Simulation summary

DFT (r2SCAN) predicts that Sm2Rh3Ga (R-3m) (remark: 4f moments left out) has a net magnetic moment of 0.00 μB per formula unit.
DFT (r2SCAN) predicts that Ge3VO8 (Pmmm) has a net magnetisation of 0.00 μB per formula unit.
r2SCAN+rVV10 predicts that PbSn(OH)4 (C2) has a magnetic moment of 0.00 μB/formula unit.
hybrid DFT (HSE06) gives Na4Ni3Pd3 (Cm) (remark: another spin order may be lower) a total spin moment of 3.10 μB/formula unit.
hybrid DFT (HSE06) predicts that RbTlF4 (P-3m1) has a net magnetic moment of 0.00 μB per formula unit.
DFT (r2SCAN) predicts that Lu2Ni3MnGe4 (P-4m2) (remark: doubtful; another spin order may be lower) has a net magnetic moment of 3.52 μB per formula unit.
r2SCAN+D4 predicts that As3S6Br (P1) has a magnetic moment of 0.00 μB per formula unit.
TM gives Hf2ZrCo3Ni3Ga3 (Imm2) (remark: another spin order may be lower) a total spin moment of 5.32 μB/formula unit.
DFT (r2SCAN) predicts that CaY2Mg5 (I4/mmm) has a magnetic moment of 0.00 μB per formula unit.
hybrid DFT (HSE06) gives GdCoPb5 (P4/mmm) (remark: another spin order may be lower) a total magnetic moment per formula unit of 8.96 μB.
DFT (PBEsol) predicts that Zr6Sb2N (C2/m) has a total magnetic moment of 0.00 μB/formula unit.
HSEsol gives Sb2SeS2 (Pnma) a total spin moment of 0.00 μB/formula unit.
r2SCANh predicts that kesterite Cu2ZnGeS4 (I-4) has a net magnetic moment of 0.00 μB/formula unit.
hybrid DFT (HSE06) gives KBaLaTi2ReO9 (P3m1) a magnetic moment of 0.00 μB per formula unit.
r2SCAN+U gives KMgFe(PO4)2 (P21/c) a total magnetic moment per formula unit of 0.00 μB.
DFT (r2SCAN) predicts that CaAuSb (P63/mmc) has a total spin moment per formula unit of 0.00 μB.
HSEsol gives FeTi16Sn3O40 (P1) (remark: the magnetic order is undecided) a net magnetic moment of 4.00 μB per formula unit.
DFT (r2SCAN) predicts that Bi6IrO12 (R-3) has a net magnetic moment of 0.00 μB per formula unit.
r2SCAN+U predicts that orthorhombic perovskite YCoO3 has a net moment of 0.00 μB/formula unit.
r2SCAN+rVV10 predicts that Rb6Ca5In4Cl20 (P1) has a magnetic moment per formula unit of 0.00 μB.
LAK gives cubic SrCoO3 a net magnetic moment of 3.21 μB/formula unit.
r2SCAN+rVV10 gives TiSn23Ge8Te32 (Cm) (remark: the magnetic order is undecided) a net magnetisation of 2.00 μB per formula unit.
DFT (r2SCAN) predicts that VRuAgZn (F-43m) (remark: another spin order may be lower) has a magnetic moment per formula unit of 1.72 μB.
DFT (PBE) predicts that PdFe2Co (P-6m2) (remark: another spin order may be lower) has a magnetic moment of 7.30 μB/formula unit.
r2SCAN+rVV10 gives CrAsO3 (R-3) a total magnetic moment per formula unit of 0.00 μB.
hybrid DFT (HSE06) gives CsYO2 (P63/mmc) a magnetic moment of 0.00 μB per formula unit.
HSEsol predicts that chalcopyrite ZnGeAs2 (I-42d) has a magnetic moment of 0.00 μB/formula unit.
DFT (r2SCAN) gives YPaO4 (C2/m) a total spin moment per formula unit of 0.00 μB.
DFT (r2SCAN) predicts that Ca3Zr2TiO9 (P3c1) has a total magnetic moment per formula unit of 0.00 μB.
hybrid DFT (HSE06) predicts that Ni3V2O8 (Cmce) has a total spin moment of 6.00 μB per formula unit.
DFT (r2SCAN) predicts that WTi2O6 (P-31m) has a magnetic moment per formula unit of 2.00 μB.
DFT (r2SCAN) gives CrAlSi (Cm) a total magnetic moment of 0.00 μB/formula unit.